Calculated properties

| formula | space group | method | remark | result |
|---|---|---|---|---|
| Hf3N4 | Fd-3m | DFT (r2SCAN) | - | volume of the conventional unit cell (56 atoms) 739.3 Å³ |
| Ga5PNAs2Sb | Cm | PET-OMAD-S (machine-learned potential) | - | volume of the conventional unit cell 406.2 Å³; number of formula units Z 2; volume per atom 20.31 Å³ |
| monoclinic S2 Sc2 Se2 Sn1 | No. 8 | DFT (LDA) | - | volume of the conventional unit cell 327.6 Å³; number of atoms in the cell 14 |
| Hf2CrIn | Cmmm | r²SCAN+rVV10 | - | volume of the conventional unit cell 150.0 Å³; number of formula units Z 2 |
| AuGaPo2 | I-42d | r²SCAN+rVV10 | - | volume of the conventional unit cell 525.8 Å³; number of formula units Z 4 |
| triclinic Mg4 N4 Ti1 | No. 2 | DFT (r2SCAN) | - | volume of the conventional unit cell 213.7 Å³; number of formula units Z 2 |
| tetragonal Cr1 O4 Y1 | No. 141 | BLYP | - | volume of the conventional unit cell (Z = 4) 331.7 Å³ |
| cubic Ga1 Ir1 Ru1 V1 | No. 216 | MACE-MPA-0 (machine-learned potential) | - | volume of the conventional unit cell 219.7 Å³; number of formula units Z 4 |
| hexagonal Ag1 Al1 | No. 187 | EAM (force field) | doubtful: it relaxed to a cell whose proportions differ from the given one's by over 8% | volume of the conventional unit cell 33.70 Å³; number of formula units Z 1 |
| hexagonal Ag2 O4 Pb1 Si1 | No. 187 | PET-OMat-S (machine-learned potential) | - | volume of the conventional unit cell (Z = 1) 129.4 Å³ |
| orthorhombic Au1 Ca2 Cu1 | No. 65 | DFT (r2SCAN) | - | volume of the conventional unit cell (Z = 2) 182.2 Å³ |
| monoclinic La1 Ni1 S5 Y1 | No. 12 | r²SCAN+rVV10 | - | volume of the conventional unit cell (Z = 20) 3288 Å³ |
| orthorhombic Co2 Mg2 O5 Zn1 | No. 44 | r²SCAN+rVV10 | - | volume of the conventional unit cell 234.4 Å³; number of formula units Z 2; volume per atom 11.72 Å³ |
| trigonal Co7 Ge1 Si1 | No. 156 | DFT-PBE | - | volume of the conventional unit cell 100.3 Å³; number of formula units Z 1 |
| rhombohedral Al9 Ba5 | No. 166 | DFT (r2SCAN) | - | volume of the conventional unit cell (hexagonal axes) 1174 Å³; number of atoms in the cell 42 |
| La2InSi2 | P4/mbm | DFT (r2SCAN) | - | volume of the conventional unit cell 256.0 Å³; number of formula units Z 2 |